Task: estimate the r2SCAN+rVV10 result for Ti$_{2}$RuO$_{7}$ (P4$_{2}$/mnm).
Answer: conventional cell volume (Z = 4) 445.6 Å³

Q: What does r²SCAN give for Th$_{2}$RuSi$_{3}$ (Fmmm)?
A: The unit-cell volume (48 atoms) is 989.3 Å³.

Q: What does PET-OMat-S (machine-learned potential) give for NaSbTe$_{2}$ (P4/mmm)?
A: The unit cell volume (4 atoms) is 122.8 Å³.

Task: estimate the SevenNet-0 (machine-learned potential) result for ZrAuZn (I4mm) (remark: doubtful: it relaxed to a cell whose proportions differ from the given one's by over 8%).
Answer: unit cell volume (Z = 2) 108.8 Å³

Q: What does r²SCAN give for HgZn$_{2}$Se$_{3}$ (Cmc2$_{1}$)?
A: The cell volume V is 594.2 Å³ and the number of atoms in the cell is 24.

Q: What does PET-MAD-S 1.6 (machine-learned potential) give for Ca$_{2}$AgBiTe$_{4}$ (P2/m)?
A: The conventional cell volume (Z = 1) is 252.2 Å³.

Task: estimate the r²SCAN result for SrLaGa3 (Cmcm).
Answer: cell volume 533.6 Å³ and number of formula units Z 4

Q: What does r²SCAN give for Cs2Ni3PdTe4 (C222)?
A: The volume of the unit cell is 549.6 Å³ and the number of formula units Z is 2.

Task: estimate the GFN1-xTB (tight binding) result for Si4Ge2SnC (Cm).
Answer: cell volume V (Z = 2) 335.3 Å³

Task: estimate the GGA-PBE result for Ba$_{2}$ZrTiO$_{6}$ (P4mm).
Answer: volume of the unit cell 142.3 Å³ and number of formula units Z 1

Q: What does TM give for TiNbSn$_{2}$As$_{2}$ (P4mm) (remark: doubtful: the cell isn't fully relaxed)?
A: The conventional cell volume is 116.8 Å³ and the number of formula units Z is 1.

Q: What does GGA-PBEsol give for chalcopyrite magnesium silicon nitride?
A: The unit cell volume (16 atoms) is 172.8 Å³ and the volume per atom is 10.80 Å³.